Calculated properties

At the r²SCAN with HSE06 band edges level, an Er-on-K antisite defect (Er_K) in KErO2 (R-3m) (remark: further charges may be stable) shows an unpaired electron count excluding 4f shells at charge +2 of 0.00 and an unpaired electron count excluding 4f shells at charge +1 of 1.
At the r²SCAN+rVV10 with HSE06 band edges level, Pm vacancy in Cs3Pr2PmS6 (C2/m) (remark: further charges may be stable) shows an unpaired electron count excluding 4f shells at charge +3 of 0.00, an unpaired electron count excluding 4f shells at charge +1 of 0.00, an unpaired electron count excluding 4f shells at charge -2 of 1 and an unpaired electron count excluding 4f shells at charge -3 of 0.00.
At the r²SCAN with HSE06 band edges level, a Zr substitutional on Er (Zr_Er) in ErMoO4F (P21/c) (remark: further charges may be stable) shows an unpaired electron count excluding 4f shells at charge +1 of 0.00 and an unpaired electron count excluding 4f shells at charge 0 of 1.